{"compound": "Sc2GaSn3", "space_group": "I41/amd", "method": "r²SCAN", "C11 [GPa]": 129, "C12 [GPa]": 71.2, "C13 [GPa]": 34.9, "C33 [GPa]": 116, "C44 [GPa]": 43.9, "C66 [GPa]": 72.5}
{"compound": "langasite-type Sr3Fe3TaSi2O14", "method": "r²SCAN+U", "E above hull [meV atom⁻¹]": 10, "density [g/cm³]": 4.79, "spin-orbit-corrected formation energy per atom [eV per atom]": -2.824}
{"compound": "WTe3O12", "space_group": "R-3", "system": "temperature: 300", "method": "HSE", "lattice thermal conductivity (LTC) along the highest-LTC direction, HSE06-BTE, 300 K [W/(m·K)]": 37.02, "κL,avg (300 K, isotopically pure, BTE, HSE06) [W/(m·K)]": 29.27, "four-phonon scattering fraction for heat-carrying phonons at 300 K (BTE, HSE06) [%]": 3.0, "phonon mean free path at 50% cumulative lattice thermal conductivity at 300 K (BTE, HSE06) [nm]": 70.1, "lattice thermal conductivity along the a axis at 300 K from the Boltzmann transport equation with HSE06 [W/(m·K)]": 24.74, "κph,b (300 K, HSE06 BTE) [W/(m·K)]": 24.74}
{"compound": "Ta2V3Rh", "space_group": "P63/mmc", "method": "r²SCAN", "Im ε_inter at ħω = 0.5 eV": 82, "Im ε_inter at ħω = 0.75 eV": 52, "Im ε_inter at ħω = 1 eV": 52, "Im ε_inter at ħω = 1.25 eV": 41, "Im ε_inter at ħω = 1.5 eV": 36, "Im ε_inter at ħω = 2 eV": 32}
{"compound": "cinnabar (HgS)", "space_group": "P3221", "system": "-1.5% biaxial strain in the (11-20) plane", "experiment": "unstrained HgS (P3121): band gap 2.1 eV (red form)", "method": "HSE06+D3", "remark": "doubtful: two programs disagree under rev-vdW-DF2", "calculated band gap [eV]": 2.48}
{"compound": "ScMoB2", "space_group": "Amm2", "method": "r²SCAN", "average atomic basin volume of scandium from Bader analysis [Å3]": 9.4, "average atomic basin volume of molybdenum from Bader analysis [Å3]": 15.9, "average atomic basin volume of boron from Bader analysis [Å3]": 10.2}
{"compound": "Bi8Se5Cl", "space_group": "R3m", "system": "middle pair", "method": "HSE06+D3(BJ)", "calculated E_LUMO − E_HOMO [eV]": 0.000}
{"compound": "Fe3Co", "space_group": "Immm", "method": "r²SCAN", "Co atomic magnetic moment μ(Co) [μ_B]": 1.93}